Computed values

Th₂Al (I4/mcm, No. 140) by r2SCAN => formation energy -0.26 eV/atom
Fm3̄m La(111)/Fm3̄m CaF₂(111), lattice match 2 by r2SCAN+rVV10 with HSE06 band edges (remark: this method failed a lab check: a barrier's change between two metals on one substrate) => electron barrier 1.75 eV, hole barrier 7.75 eV
RbNaS (P4/nmm) by r2SCAN+rVV10 => elastic constant (C11) 49.1 GPa, elastic constant (C12) 8.7 GPa, elastic constant (C13) 20.3 GPa, elastic constant (C33) 40.0 GPa, elastic constant (C44) 10.6 GPa, elastic constant (C66) 17.6 GPa
SrHgGa2Cl8 (R-3) by HSE06 => computed band gap 3.38 eV
Pt2PdSi (C2/m), spin-orbit: if heavy by the bands' velocities (r2SCAN, with PBEsol's spin-orbit correction) => plasma energy in r2SCAN, with any correction for spin-orbit coupling 2.12 eV
Ba₃Si₂B₆O₁₆ (P1̄, No. 2), Be at the B position (BeB), site 2i at 0.32 0.76 0.3 by r2SCAN with HSE06 band edges => emission width at 300 K (electron capture at charge 0) 0.77 eV
Fm3̄m NaCl(100)/Im3̄ IrP₃(100) junction by r2SCAN+rVV10 => work of separation 0.244 J/m², shortest distance across 3.05 Å, interface dipole -0.131 eV
Ag₂ZrF₆ (C2/c, No. 15) by r2SCAN => hole mass (at 4° from [101]) 4.8 m_e, hole mass (along b) 6.6 m_e
WVSiGe₃ (Amm2, No. 38) by PBEsol => longitudinal speed of sound in a polycrystal 6.280 km/s, transverse speed of sound in a polycrystal 3.906 km/s, elastic Debye temperature 529.2 K
orthorhombic LaFeO₃ (Pnma, No. 62) by r2SCAN => mean spins with what they induce (Fe) 4.7 μB
BiCu₃S₃ (P2₁2₁2₁, No. 19) by r2SCAN => distance to the next valence band 0.09 eV
Cs₂CeI₆ (Fm3̄m, No. 225) by r2SCAN+rVV10 => nearest neighbours (Ce–I) 3.01 Å, nearest neighbours (Cs–I) 4.18 Å